Calculated properties

Calculations on La<sub>3</sub>YO<sub>6</sub> in No. 8 with DFT-LDA yield an average Y-site bond length (4 nearest neighbors) of 2.223 angstrom.